Computed values

DFT-r2SCAN gives AgCuPr2 (P4/mmm) (remark: 4f moments left out) a net magnetic moment of 0.00 μB per formula unit.

OFR2 predicts that Ti2CuZn3 (R-3m) (remark: another spin order may be lower) has a net magnetic moment of 2.49 μB per formula unit.

DFT (LDA) gives Ta2NbVS8 (Pmm2) a net magnetic moment of 0.00 μB per formula unit.

DFT-PBE gives CuCrSnS4 (Imma) a net magnetic moment of 0.00 μB per formula unit.

DFT-r2SCAN predicts that Cd4GeS6 (Cc) has a net magnetic moment of 0.00 μB per formula unit.

DFT-PBE gives MoMg2O4Br2 (P42/mmc) a net magnetic moment of 0.00 μB per formula unit.

DFT-PBEsol gives CoFeSc (Imma) a net magnetic moment of 2.17 μB per formula unit.

DFT-PBE predicts that CsF (F-43m) has a net magnetic moment of 0.00 μB per formula unit.

DFT-r2SCAN gives AlNaP (P-3m1) a net magnetic moment of 0.00 μB per formula unit.

r²SCAN+rVV10 gives BeSrF4 (P21/c) a net magnetic moment of 0.00 μB per formula unit.

AM05 predicts that SnFe2Si3 (I4mm) has a net magnetic moment of 0.45 μB per formula unit.

DFT-r2SCAN gives CePt2B2C (I4/mmm) a net magnetic moment of 0.00 μB per formula unit.

r²SCAN+U predicts that spinel Fe2CdO4 (Fd-3m) has a net magnetic moment of 0.00 μB per formula unit.

r²SCAN+rVV10 predicts that Zr4Ni4Ge3Si (P-43m) has a net magnetic moment of 0.00 μB per formula unit.

r²SCAN+rVV10 gives ZnHgMg2S4 (I-42m) a net magnetic moment of 0.00 μB per formula unit.

DFT (LDA) predicts that MnBaS3 (P63/mmc) (remark: other calculations of this phase find no net moment) has a net magnetic moment of 2.92 μB per formula unit.

DFT-PBE predicts that Fe8Co7Pd (P4/mmm) (remark: another spin order may be lower) has a net magnetic moment of 34.64 μB per formula unit.

DFT-PBE predicts that EuI2 (P21/c) has a net magnetic moment of 7.00 μB per formula unit.

DFT-PBEsol predicts that CrB-type CaSi has a net magnetic moment of 0.00 μB per formula unit.

DFT-r2SCAN gives GeV2O7 (R-3c) a net magnetic moment of 0.00 μB per formula unit.

r²SCAN+U predicts that MoFeMn2O6 (P1) has a net magnetic moment of 6.0 μB per formula unit.

DFT-r2SCAN gives RuSrO3 (P63/mmc) (remark: other calculations of this phase find no net moment) a net magnetic moment of 1.17 μB per formula unit.

DFT-r2SCAN predicts that K3W5O15 (P4/mbm) has a net magnetic moment of 0.37 μB per formula unit.

BEEF-vdW predicts that GaCo3 (Fm-3m) has a net magnetic moment of 4.18 μB per formula unit.

DFT-r2SCAN predicts that Pt3C (C2/m) has a net magnetic moment of 0.00 μB per formula unit.

DFT-r2SCAN predicts that Cu6Ni2Sm3KSi6As2 (P-4m2) (remark: 4f moments left out) has a net magnetic moment of 0.00 μB per formula unit.

r²SCAN+U gives Cs3PuO4(OH)2·3H2O (C2/c) a net magnetic moment of 1.00 μB per formula unit.

HISS gives PuOCl (P4/nmm) a net magnetic moment of 5.00 μB per formula unit.

rVV10 predicts that Er2CCl2 (P-3m1) (remark: another spin order may be lower) has a net magnetic moment of 6.0 μB per formula unit.

DFT-HSE06 gives W2LuRbO8 (I-4) a net magnetic moment of 0.00 μB per formula unit.

DFT (LDA) gives Fe3Ir2Co3Ga2 (P4mm) (remark: another spin order may be lower) a net magnetic moment of 13.51 μB per formula unit.

r²SCAN+rVV10 gives GeS (Pmn21) a net magnetic moment of 0.00 μB per formula unit.